- GeSiS4 [I-4]: r2SCAN magnetic moment 0.00 μB per formula unit
- BaSrZr2O6 [Fm-3m]: r2SCAN magnetic moment 0.00 μB per formula unit
- PdRuFe₂ [Pmmm]: PBEsol (remark: another spin order may be lower) magnetic moment 4.28 μB per formula unit
- KVF6 [R-3m]: PBE+U magnetic moment 0.00 μB per formula unit
- chalcopyrite ZnGeAs₂: r2SCAN magnetic moment 0.00 μB per formula unit
- IrMgF₆ [R3̄]: r2SCAN (remark: the magnetic order is undecided) magnetic moment 1.00 μB per formula unit
- Cs2AgSbCl6 double perovskite [Fm-3m]: r2SCAN+rVV10 magnetic moment 0.00 μB per formula unit
- NbTaO₂NF₃ [Pnma]: r2SCAN+rVV10 magnetic moment 0.00 μB per formula unit
- Co₇Fe [Pmmm]: BLYP magnetic moment 13.86 μB per formula unit
- TiNb2SnH2 [Ama2]: r2SCAN+rVV10 magnetic moment 0.00 μB per formula unit
- Mn₂LiKO₅ [P1]: r2SCAN+U (remark: the magnetic order is undecided) magnetic moment 6.00 μB per formula unit
- antifluorite K2PtCl6 [Fm-3m]: HSEsol magnetic moment 0.00 μB per formula unit
- Ca₁₆Ge₁₅SbO₄₈ [P1̄]: r2SCANh magnetic moment 0.00 μB per formula unit
- TbNi2Al5 [Immm]: r2SCAN (remark: 4f moments left out) magnetic moment 0.00 μB per formula unit
- YCo4B [P6/mmm]: r2SCAN (remark: the magnetic order is undecided) magnetic moment 4.51 μB per formula unit
- C₃N₃Cl₉ [R3]: PBE+D3 magnetic moment 0.00 μB per formula unit